Q: What does RPBE give for TaRu3C (tantalum ruthenium carbide) (space group Pm-3m, no. 221) (compare: mixture)?
A: The RPBE equilibrium volume is 13.44 Å³/atom and the formation energy computed using the RPBE functional is -0.069 eV per atom.